First-principles data

Co2TiSi (Fm-3m) by HSEsol => conventional cell volume (Z = 4) 182.9 Å³, volume per atom 11.43 Å³
Rb2CdHfO4 (P2/m) by DFT-r2SCAN => conventional cell volume (8 atoms) 126.6 Å³
Ti3Ge (I4/mmm) by DFT-r2SCAN => conventional cell volume 128.5 Å³, number of formula units Z 2
GeSiO4 (C2) by DFT-PBEsol => conventional cell volume (24 atoms) 380.1 Å³
Na2CdGe2Se6 (Cc) by r2SCAN+rVV10 => conventional cell volume 1194 Å³, number of formula units Z 4
α-MoB2 by DFT-HSE06 => conventional cell volume (3 atoms) 25.81 Å³
PdPtZn10 (C2/m) by PET-OMAD-S (machine-learned potential) => conventional cell volume 330.1 Å³, number of formula units Z 2, volume per atom 13.76 Å³
CrNiF4 (Cmmm) by LDA+U (remark: not the ground state) => conventional cell volume 133.7 Å³, number of formula units Z 2
ZrTi3Si8 (Amm2) by DFT-r2SCAN => conventional cell volume (24 atoms) 357.0 Å³
Hf4InAl (C2/m) by DFT-r2SCAN => conventional cell volume 250.2 Å³, number of atoms in the cell 12
stannite Ag2ZnGeS4 by r2SCAN50 => conventional cell volume (Z = 2) 342.9 Å³
Y5NbMo2O16 (P2/c) by DFT-r2SCAN => conventional cell volume 605.3 Å³, number of atoms in the cell 48, volume per atom 12.61 Å³
Sr2PtO2S2 (Imm2) by DFT-PBE => conventional cell volume (Z = 2) 268.8 Å³
Zn2SSe (R-3m) by DFT-PBE => conventional cell volume (hexagonal axes) 215.9 Å³, number of formula units Z 3
SnSiGe2S8 (C2) by DFT-PBE => conventional cell volume 617.7 Å³, number of atoms in the cell 24
In2AlGaP2As2 (Fmm2) by DFT-PBEsol => conventional cell volume (32 atoms) 767.7 Å³
Mg4AgGa5 (P4/mmm) by DFT-r2SCAN => conventional cell volume (10 atoms) 180.5 Å³
Y5Ge2O12 (C2/m) by MACE-MPA-0 (machine-learned potential) => conventional cell volume 505.2 Å³, number of atoms in the cell 38
Sc5Ge3 (P63/mcm) by PET-OMATPES (a learned potential that was trained on r2SCAN), at its own relaxed structure and not DFT's => conventional cell volume (16 atoms) 323.0 Å³
CuAuTeSe3 (P21/m) by DFT-HSE06 => conventional cell volume (Z = 2) 297.6 Å³
Na2TaW5N8 (P3m1) by DFT-r2SCAN => conventional cell volume (Z = 1) 168.5 Å³
Sn2SeSC2N2F2 (Pmn21) by optPBE-vdW => conventional cell volume 420.5 Å³, number of formula units Z 2
La2Pd2ZnHgGa4 (C222) by DFT-HSE06 => conventional cell volume 408.8 Å³, number of formula units Z 2
SrBi2O6 (P-31m) by HSE06+D3 => conventional cell volume (9 atoms) 138.4 Å³, volume per atom 15.38 Å³
LaNbO4 (I41/amd) by DFT-PBEsol => conventional cell volume (24 atoms) 388.8 Å³
CrFe5Pd2 (I4/mmm) by PET-OMat-S (machine-learned potential) => conventional cell volume 204.0 Å³, number of atoms in the cell 16, volume per atom 12.75 Å³
Y2FeRuC2 (P42/mcm) by DFT-PBEsol => conventional cell volume 184.9 Å³, number of atoms in the cell 12
Cs2AlF5 (P4/mmm) by DFT (LDA) => conventional cell volume (Z = 1) 147.9 Å³, volume per atom 18.48 Å³
CoCu2Al4 (C2/m) by EAM (force field) (remark: doubtful: it relaxed to a cell whose proportions differ from the given one's by over 8%) => conventional cell volume 204.3 Å³, number of atoms in the cell 14
MgIr2Sn2 (Pmmn) by DFT-PBEsol => conventional cell volume (10 atoms) 186.3 Å³, volume per atom 18.63 Å³
Ta3VMn2Os2 (I4mm) by DFT-r2SCAN => conventional cell volume (Z = 2) 232.3 Å³, volume per atom 14.52 Å³
AgCuHgPbS4 (I-4) by DFT-PBEsol => conventional cell volume 370.8 Å³, number of formula units Z 2